Task: estimate the r2SCAN meta-GGA result for NbGe2 (space group I4/mmm, tetragonal).
Answer: intensity reflection coefficient at 450 nm 57 %, intensity reflection coefficient at 550 nm 54 %, intensity reflection coefficient at 633 nm 52 % and intensity reflection coefficient at 650 nm 52 %

Q: What does r2SCAN meta-GGA give for LaNiIr (space group C2/m, monoclinic)?
A: The intensity reflection coefficient at 450 nm is 55 %, the intensity reflection coefficient at 550 nm is 58 %, the intensity reflection coefficient at 633 nm is 58 % and the intensity reflection coefficient at 650 nm is 58 %.

Q: What does r2SCAN meta-GGA give for NaCaRh4Ge4 (space group P4/mmm)?
A: The intensity reflection coefficient at 450 nm is 45 %, the intensity reflection coefficient at 550 nm is 48 %, the intensity reflection coefficient at 633 nm is 53 % and the intensity reflection coefficient at 650 nm is 52 %.

Task: estimate the r2SCAN meta-GGA result for MgRhSi (space group P4/nmm, tetragonal).
Answer: intensity reflection coefficient at 450 nm 47 %, intensity reflection coefficient at 550 nm 48 %, intensity reflection coefficient at 633 nm 52 % and intensity reflection coefficient at 650 nm 52 %

Task: estimate the r2SCAN meta-GGA result for FeRu4Ir4 (space group I4/mmm, tetragonal).
Answer: intensity reflection coefficient at 450 nm 73 %, intensity reflection coefficient at 550 nm 75 %, intensity reflection coefficient at 633 nm 76 % and intensity reflection coefficient at 650 nm 76 %

Q: What does r2SCAN meta-GGA give for Y2Pd3CuGa4 (space group P-4m2)?
A: The intensity reflection coefficient at 450 nm is 45 %, the intensity reflection coefficient at 550 nm is 61 %, the intensity reflection coefficient at 633 nm is 72 % and the intensity reflection coefficient at 650 nm is 73 %.

Task: estimate the r2SCAN meta-GGA result for LaAuIn4 (space group Cmcm, orthorhombic).
Answer: intensity reflection coefficient at 450 nm 63 %, intensity reflection coefficient at 550 nm 63 %, intensity reflection coefficient at 633 nm 64 % and intensity reflection coefficient at 650 nm 64 %

Task: estimate the r2SCAN meta-GGA result for MnNi2CuN (space group P4/mmm).
Answer: intensity reflection coefficient at 450 nm 43 %, intensity reflection coefficient at 550 nm 45 %, intensity reflection coefficient at 633 nm 55 % and intensity reflection coefficient at 650 nm 54 %

Q: What does r2SCAN meta-GGA give for Sc4GaC2As (space group P-6m2, hexagonal)?
A: The intensity reflection coefficient at 450 nm is 44 %, the intensity reflection coefficient at 550 nm is 52 %, the intensity reflection coefficient at 633 nm is 55 % and the intensity reflection coefficient at 650 nm is 56 %.

Q: What does r2SCAN meta-GGA give for Ca2Au2In3Al (space group Cm, monoclinic)?
A: The intensity reflection coefficient at 450 nm is 62 %, the intensity reflection coefficient at 550 nm is 56 %, the intensity reflection coefficient at 633 nm is 56 % and the intensity reflection coefficient at 650 nm is 56 %.

Task: estimate the r2SCAN meta-GGA result for Mg2PdAl6 (space group P-3m1, trigonal).
Answer: intensity reflection coefficient at 450 nm 73 %, intensity reflection coefficient at 550 nm 68 %, intensity reflection coefficient at 633 nm 72 % and intensity reflection coefficient at 650 nm 72 %

Q: What does r2SCAN meta-GGA give for La2Pd4AuSi3 (space group P-4m2, tetragonal)?
A: The intensity reflection coefficient at 450 nm is 48 %, the intensity reflection coefficient at 550 nm is 46 %, the intensity reflection coefficient at 633 nm is 50 % and the intensity reflection coefficient at 650 nm is 52 %.

Task: estimate the r2SCAN meta-GGA result for Zr2CSe (space group R3m, rhombohedral).
Answer: intensity reflection coefficient at 450 nm 33 %, intensity reflection coefficient at 550 nm 40 %, intensity reflection coefficient at 633 nm 42 % and intensity reflection coefficient at 650 nm 43 %

Task: estimate the r2SCAN meta-GGA result for Mg2PdSn (space group P63/mmc).
Answer: intensity reflection coefficient at 450 nm 56 %, intensity reflection coefficient at 550 nm 58 %, intensity reflection coefficient at 633 nm 60 % and intensity reflection coefficient at 650 nm 60 %

Task: estimate the r2SCAN meta-GGA result for MoMnAl2 (space group P4mm).
Answer: intensity reflection coefficient at 450 nm 58 %, intensity reflection coefficient at 550 nm 57 %, intensity reflection coefficient at 633 nm 56 % and intensity reflection coefficient at 650 nm 56 %

Task: estimate the r2SCAN meta-GGA result for inverse Heusler Fe2MnGa.
Answer: intensity reflection coefficient at 450 nm 49 %, intensity reflection coefficient at 550 nm 52 %, intensity reflection coefficient at 633 nm 48 % and intensity reflection coefficient at 650 nm 48 %

Q: What does r2SCAN meta-GGA give for BaMg3Ga2 (space group Immm, orthorhombic)?
A: The intensity reflection coefficient at 450 nm is 65 %, the intensity reflection coefficient at 550 nm is 64 %, the intensity reflection coefficient at 633 nm is 60 % and the intensity reflection coefficient at 650 nm is 60 %.

Q: What does r2SCAN meta-GGA give for VRh4Zn3 (space group Pmmm, orthorhombic)?
A: The intensity reflection coefficient at 450 nm is 59 %, the intensity reflection coefficient at 550 nm is 61 %, the intensity reflection coefficient at 633 nm is 62 % and the intensity reflection coefficient at 650 nm is 61 %.

Task: estimate the r2SCAN meta-GGA result for ZrPdPt4 (space group Cmcm).
Answer: intensity reflection coefficient at 450 nm 57 %, intensity reflection coefficient at 550 nm 56 %, intensity reflection coefficient at 633 nm 56 % and intensity reflection coefficient at 650 nm 57 %

Task: estimate the r2SCAN meta-GGA result for LaCu (space group Pnma).
Answer: intensity reflection coefficient at 450 nm 49 %, intensity reflection coefficient at 550 nm 62 %, intensity reflection coefficient at 633 nm 64 % and intensity reflection coefficient at 650 nm 65 %

Q: What does r2SCAN meta-GGA give for Sc3Mg3Pd2Pt (space group P-62m)?
A: The intensity reflection coefficient at 450 nm is 45 %, the intensity reflection coefficient at 550 nm is 55 %, the intensity reflection coefficient at 633 nm is 62 % and the intensity reflection coefficient at 650 nm is 62 %.

Task: estimate the r2SCAN meta-GGA result for Sc2TaAl9 (space group P4/mmm, tetragonal).
Answer: intensity reflection coefficient at 450 nm 52 %, intensity reflection coefficient at 550 nm 52 %, intensity reflection coefficient at 633 nm 56 % and intensity reflection coefficient at 650 nm 57 %

Task: estimate the r2SCAN meta-GGA result for MgAg2Zn9 (space group P6/mmm, hexagonal).
Answer: intensity reflection coefficient at 450 nm 82 %, intensity reflection coefficient at 550 nm 78 %, intensity reflection coefficient at 633 nm 77 % and intensity reflection coefficient at 650 nm 76 %

Task: estimate the r2SCAN meta-GGA result for Mo5Si3 (space group P6_3/mcm, hexagonal).
Answer: intensity reflection coefficient at 450 nm 52 %, intensity reflection coefficient at 550 nm 53 %, intensity reflection coefficient at 633 nm 52 % and intensity reflection coefficient at 650 nm 53 %